Computed values

crystal  theory  calculated band-gap energy [eV]  experiment
cotunnite-type calcium fluoride  PBEsol+D3(BJ)  7.57  CaF2 (Fm-3m): band gap 12.0 eV (298 K)
B4 magnesium sulfide  GW (G0W0 from PBE)  5.08  -